Simulation summary

| compound | symmetry | method | remark | magnetic moment [μB/formula unit] |
|---|---|---|---|---|
| Sc3TiCo16Au4 | P-43m | PBEsol | another spin order may be lower | 21.21 |
| Al8SbAs7 | F-43m | r2SCAN | - | 0.00 |
| BaCeNi2As2 | P-3m1 | r2SCAN | - | 0.00 |
| MgCd4S5 | I-4 | r2SCAN+U | - | 0.00 |
| Ca4CoO5 | R-3m | r2SCAN+U | the magnetic order is undecided | 3.0 |
| YIrO4 | P21/c | r2SCAN | - | 0.00 |
| La3GdO6 | P3m1 | LDA | other calculations of this phase find no net moment | 7.0 |
| Ni7Cu5 | Pmm2 | PBEsol | other calculations of this phase find no net moment | 2.68 |